First-principles data

* Hf6ZnAs2 (P-62m): r2SCAN meta-GGA E_hull 19 meV atom⁻¹, cohesive energy 5.70 eV/atom, total DOS at the Fermi energy 0.36 per eV per atom, bare Sommerfeld coefficient 7.65 mJ/(mol K²), calculated density 12.36 g/cm3, E_form (SOC) -0.660 eV/atom
* cubic CrAg3S4 (P-43m): PBEsol+DMFT γ 55.032 mJ/(mol K²)
* cubic NbRhZn2 (F-43m): r2SCAN meta-GGA E_hull 85 meV atom⁻¹, cohesive energy 4.03 eV/atom, total DOS at the Fermi energy 0.07 per eV per atom, bare Sommerfeld coefficient 0.64 mJ/(mol K²), calculated density 9.25 g/cm3
* trigonal Mg4Rh2Ag3 (P-3m1): r2SCAN meta-GGA E_hull 57 meV atom⁻¹, cohesive energy 3.21 eV/atom, total DOS at the Fermi energy 0.30 per eV per atom, bare Sommerfeld coefficient 6.30 mJ/(mol K²), calculated density 7.10 g/cm3